compound; space group; system; method; result
ErCoC; P42/mmc; [100] axis strained uniaxially by -0.8%; PBEsol+DMFT; electronic heat capacity coefficient 16.368 mJ/(mol K²)
Y2Pd9Ag; P4/mmm; -; r2SCAN meta-GGA; "energy above hull (E_hull) 20 meV per atom; cohesive energy of the solid 4.58 eV per atom; density of states at the Fermi level 0.80 per eV per atom; Sommerfeld constant without mass enhancement 22.6 mJ/(mol K²); mass per unit volume 10.34 g/cm³"
MgMn4S8; R-3m; -; r2SCAN meta-GGA; "energy above hull (E_hull) 35 meV per atom; cohesive energy of the solid 3.88 eV per atom; density of states at the Fermi level 0.08 per eV per atom; Sommerfeld constant without mass enhancement 2.5 mJ/(mol K²); mass per unit volume 3.32 g/cm³"
Fe2Ni; Pnma; -; r2SCAN meta-GGA; "energy above hull (E_hull) 53 meV per atom; cohesive energy of the solid 4.69 eV per atom; density of states at the Fermi level 0.62 per eV per atom; Sommerfeld constant without mass enhancement 4.38 mJ/(mol K²); mass per unit volume 8.22 g/cm³"